Computed values

When Sr2ZnBiAs [Cmc21] (at 300 K) is calculated with r2SCAN+rVV10, the median group velocity v_g of the heat carriers in the most thermally resistive direction is 1.5 km s⁻¹ and the median phonon lifetime (heat-carrying modes, minimum-κ direction) is 19 ps.

When MnCrSb2O8 [Cmmm, #65] (at 300 K) is calculated with r2SCAN+U, the median velocity of phonons carrying heat along the best-conducting direction is 3.4 km s⁻¹ and the median phonon lifetime (heat-carrying modes, κ_max direction) is 8.1 ps.